Simulation summary

Within MACE-MPA-0 (machine-learned potential), La2Rh6BC (space group Fm-3m) is found to have a lowest ω_opt(Γ) (< 0 if imaginary) of 78.84 1/cm.
Within r2SCAN, PuMgBe2H8 (space group P-3) is found to have a Pu magnetic moment of 4.96 μ_B.
Within r2SCAN, Zr4Rh3Ge (space group Pm, no. 6) is found to have an imaginary part of the interband dielectric function at 0.5 eV of 73, an imaginary part of the interband dielectric function at 0.75 eV of 53, an imaginary part of the interband dielectric function at 1 eV of 43, an imaginary part of the interband dielectric function at 1.25 eV of 36, an imaginary part of the interband dielectric function at 1.5 eV of 32 and an imaginary part of the interband dielectric function at 2 eV of 24.
Within r2SCAN, Pt3AuAs8 (space group R-3, no. 148) is found to have a calculated density of 10.26 g/cm³, an average nearest-neighbor distance ⟨d_NN⟩ of 2.466 angstrom, a unit-cell parameter a of 8.566 angstrom, a c lattice constant of 10.56 angstrom and an average of the 4 shortest interatomic distances from the As site of 2.510 angstrom.